Computed values

- Ca3BN3 [P4/mmm]: hybrid DFT (HSE06) calculated bandgap 1.31 eV
- Cs<sub>2</sub>At<sub>2</sub>Cl<sub>5</sub> [C2/m, No. 12]: r2SCAN+rVV10 calculated bandgap 0.00 eV
- Zr7N8 [P-1]: DFT (r2SCAN) calculated bandgap 0.00 eV
- VSe2 [P-6m2]: r2SCAN+SOC calculated bandgap 0.16 eV
- quartz (silicon(IV) oxide) [P3<sub>2</sub>21, No. 154], under an applied pressure of 4 GPa: DD-RSH-CAM calculated bandgap 11.09 eV; vs lab value: SiO2 (α-quartz, P3121) at ambient pressure: band gap 8.9 eV
- Sm2CuS [Cmcm]: hybrid DFT (HSE06) (remark: 4f levels left out) calculated bandgap 0.00 eV
- RuAsS [P21]: DFT-PBEsol calculated bandgap 1.04 eV; vs lab value: RuAsS (arsenopyrite type, P21/c): optical gap 1.2 eV (298 K, approximate, diffuse reflectance)
- ordered Sn<sub>0.5</sub>Ge<sub>0.5</sub>O<sub>2</sub> [Cmmm, No. 65], under biaxial strain of +2.4% in the (100) plane, other dimensions fixed: hybrid DFT (HSE06) calculated bandgap 2.34 eV